First-principles data

Li4Au2PbSn (space group R3m, rhombohedral)
functional: revPBE
unit cell volume (hexagonal axes): 449.9 Å³
number of atoms in the cell: 24

AlC8 (space group P6/mmm, hexagonal)
functional: DFT (r2SCAN)
unit cell volume (Z = 1): 119.5 Å³

YScV2O8 (space group I-4m2)
functional: DFT (r2SCAN)
unit cell volume (24 atoms): 300.5 Å³
volume per atom: 12.52 Å³

MgHgZn2S4 (space group Cm, monoclinic)
functional: DFT (r2SCAN)
unit cell volume (16 atoms): 349.3 Å³

YRhAuCd (space group Pmmm, orthorhombic)
functional: DFT-PBEsol
unit cell volume (4 atoms): 75.01 Å³

Cs2GeP2 (space group Ibam, orthorhombic)
functional: MACE-MPA-0+D3(BJ) (machine-learned potential)
unit cell volume (20 atoms): 656.7 Å³

ZrTaSiGe (space group Pmm2, orthorhombic)
functional: PET-OMat-S (machine-learned potential)
unit cell volume (8 atoms): 141.3 Å³
volume per atom: 17.66 Å³

kagome iron monostannide (space group P6/mmm, hexagonal)
functional: DFT (r2SCAN)
unit cell volume: 110.3 Å³
number of atoms in the cell: 6